Calculated properties

| compound | symmetry | theory | mean Bader effective charge QB of Li [e] | mean Bader effective charge QB of Fe [e] | mean Bader effective charge QB of Cr [e] | mean Bader effective charge QB of O [e] |
|---|---|---|---|---|---|---|
| Cr₃FeLi₄O₈ | C2/m | r²SCAN+U | 0.90 | 1.86 | 1.82 | -1.37 |